| crystal | symmetry | system | functional | remark | result |
|---|---|---|---|---|---|
| GaMgO$_4$Rh | Imma | - | r2SCAN+SOC | The undoped crystal's own electrons and holes change the coefficient by 10 μV/K or more up to 10¹⁸ per cm³ at 900 K, and the second set's often at heavier doping and lower temperature too. Those values hang on the gap, and on giving electrons and holes the same relaxation time. r2SCAN usually makes a gap too narrow. HSE06 gives these bands a gap of 2.60 eV | undoped carriers of each sign (600 K) 2.5e+15 per cm³; undoped carriers of each sign (900 K) 1.7e+17 per cm³ |
| C$_{20}$H$_{24}$Cl$_4$N$_2$O$_4$Pd | P$\bar{1}$ | - | r2SCAN+rVV10 shifted to the HSE06 gap | - | refractive index at long wavelengths 1.86; electronic permittivity 3.46; refractive index at 589 nm 1.94; birefringence at long wavelengths 0.416; birefringence at 589 nm 0.488; Abbe number 13 |
| La6Ag3Au | P21/m | - | r2SCAN meta-GGA | - | nearest neighbours (La–Ag) 3.01 Å; nearest neighbours (La–Au) 3.07 Å |
| MnS | Amm2 | - | r2SCAN meta-GGA | - | hole mass (along a) 0.48 m_e; hole mass (along c) 5.0 m_e; hole mass (along b) 20 m_e |
| HfTi3O8 | Cm | +2% biaxial strain in the (001) plane, other dimensions held | PET-OMat-S (machine-learned potential) | - | energy relative to the unstrained cell 10.94 meV/atom; mean in-plane stress, positive in tension 6.695 GPa |
| Al$_3$MgZn$_2$ | Cmmm | - | PBEsol+D3(BJ) | - | volume 15.7 Å³ per atom |
| B3As2P | Cc | - | HSE06+D3 | - | magnetic moment 0.00 μB per atom |
| SrCa3Ge2 | Pmc21 | holes | HSE06+SOC | - | Seebeck coefficient at 900 K (doping 1e+18 per cm³) 259 μV/K; Seebeck coefficient at 900 K (doping 1e+19 per cm³) 434 μV/K; Seebeck coefficient at 900 K (doping 1e+20 per cm³) 250 μV/K; Seebeck coefficient at 900 K (doping 1e+21 per cm³) 104 μV/K |
| Hg$_3$O$_6$V$_2$ | P2$_1$/c | - | HSE06 with spin-orbit coupling where it matters, averaged at 300 K, over all directions | - | mean hole mass in HSE06 0.80 mₑ |
| Gd$_2$GeI$_2$ | P$\bar{3}$m1 | - | r2SCAN+rVV10 | without LO-TO splitting | highest zone-center phonon 196 cm⁻¹ |
| C$_7$H$_7$N$_2$O$_8$Pr | P$\bar{1}$ | - | r2SCAN+rVV10 | - | electrons per atom (filled shells, Pr 5d) 1.1; band centre from the valence band top (filled shells, Pr 5d) -3.32 eV; electrons per atom (filled shells, C 2p) 2.3; band centre from the valence band top (filled shells, C 2p) -5.55 eV; electrons per atom (filled shells, O 2p) 4.7; band centre from the valence band top (filled shells, O 2p) -3.08 eV |
| antifluorite Li$_2$S | Fm$\bar{3}$m | - | r2SCAN meta-GGA | - | mean longitudinal polar phonon 58 meV |
| CsF$_6$Pb$_2$Rb | Amm2 | - | r2SCAN+SOC | - | valence spin splitting 46 meV; valence spin splitting coefficient α 0.43 eV Å; conduction spin splitting 230 meV; conduction spin splitting coefficient α 1.3 eV Å |
| Ca$_4$ClIN$_2$ | P$\bar{6}$m2 | - | HSE06 hybrid DFT | - | computed smallest direct gap 3.527 eV |
| Hg$_2$Li$_2$PSb | R3m | - | DFT (PBEsol) | - | lowest optical phonon at the zone centre (negative if imaginary) 28.23 cm⁻¹ |
| As$_2$InO$_8$Sc | I$\bar{4}$m2 | - | r2SCAN+SOC | - | r2SCAN gap with the coupling 3.68 eV |